{"formula": "Cd4SSe2Te", "sg": "I-42m", "xc": "SCAN+rVV10", "conventional cell volume [Å³]": 461.8, "number of formula units Z": 2}
{"formula": "Na3ZnIn3Cl8", "sg": "R-3m", "xc": "r2SCAN+rVV10", "cell volume (hexagonal axes) [Å³]": 1197, "number of atoms in the cell": 45}
{"formula": "WZr2Mo2C5", "sg": "R3m", "xc": "PBEsol", "unit cell volume (hexagonal axes) [Å³]": 333.3, "number of formula units Z": 3}
{"formula": "Tl3Y3HfS8", "sg": "R-3m", "xc": "r2SCAN+rVV10", "cell volume (hexagonal axes, Z = 3) [Å³]": 1196, "volume per atom [Å³]": 26.57}
{"formula": "MnFe2Ni3", "sg": "Amm2", "xc": "PBEsol", "unit cell volume [Å³]": 130.2, "number of formula units Z": 2, "volume per atom [Å³]": 10.85}
{"formula": "WPt3", "sg": "R-3m", "xc": "r2SCAN", "unit-cell volume (hexagonal axes, Z = 6) [Å³]": 369.8, "volume per atom [Å³]": 15.41}
{"formula": "RuIrCuPt", "sg": "P4mm", "xc": "SevenNet-l3i5 (machine-learned potential)", "cell volume [Å³]": 56.69, "number of formula units Z": 1}
{"formula": "SiSn", "sg": "P-6m2", "xc": "PBEsol", "unit-cell volume [Å³]": 107.1, "number of formula units Z": 2}
{"formula": "2H-tungsten disulphide", "sg": "P63/mmc", "xc": "rev-vdW-DF2", "cell volume V [Å³]": 107.6, "number of atoms in the cell": 6}
{"formula": "Heusler TmCu2In", "xc": "PET-OMat-S (machine-learned potential)", "unit cell volume [Å³]": 282.8, "number of formula units Z": 4}
{"formula": "NbAu2", "sg": "P6/mmm", "xc": "r2SCAN", "unit-cell volume [Å³]": 51.69, "number of formula units Z": 1}
{"formula": "Ti4Au4N3", "sg": "R-3m", "xc": "r2SCAN", "volume of the conventional unit cell (hexagonal axes) [Å³]": 433.3, "number of atoms in the cell": 33}
{"formula": "In2GeSiO7", "sg": "Cm", "xc": "SevenNet-0 (machine-learned potential)", "conventional cell volume [Å³]": 284.5, "number of atoms in the cell": 22, "volume per atom [Å³]": 12.93}
{"formula": "V3Ni5Pt4", "sg": "I4/mmm", "xc": "r2SCAN", "volume of the unit cell (24 atoms) [Å³]": 303.8, "volume per atom [Å³]": 12.66}
{"formula": "ordered MoS0.5Se1.5", "sg": "P3m1", "xc": "LDA", "unit cell volume (6 atoms) [Å³]": 113.0}
{"formula": "Li2BaSrBi2", "sg": "C2/m", "xc": "r2SCAN", "volume of the conventional unit cell [Å³]": 378.0, "number of formula units Z": 2}
{"formula": "Sr2NiIrO6", "sg": "P4/m", "xc": "r2SCAN", "unit cell volume [Å³]": 119.4, "number of atoms in the cell": 10}
{"formula": "BeCoO3", "sg": "R3m", "xc": "r2SCAN", "cell volume (hexagonal axes, Z = 3) [Å³]": 131.7}
{"formula": "ordered Al0.5In0.5P0.25As0.25Sb0.5", "sg": "Cm", "xc": "HSE06", "volume of the conventional unit cell (16 atoms) [Å³]": 447.0}
{"formula": "fergusonite yttrium niobate", "xc": "PBEsol", "volume of the unit cell [Å³]": 289.6, "number of formula units Z": 4}
{"formula": "C16H15NOS", "sg": "P1", "xc": "r2SCAN+rVV10", "unit cell volume [Å³]": 308.4, "number of atoms in the cell": 34}
{"formula": "TiV3In2Ge2", "sg": "P3m1", "xc": "LDA", "unit cell volume (Z = 1) [Å³]": 134.2}
{"formula": "CaRu2As2", "sg": "I4/mmm", "xc": "PET-OMat-S (machine-learned potential)", "unit cell volume (Z = 2) [Å³]": 185.7}
{"formula": "RuCu", "sg": "P-6m2", "xc": "PBEsol", "unit cell volume (2 atoms) [Å³]": 25.21}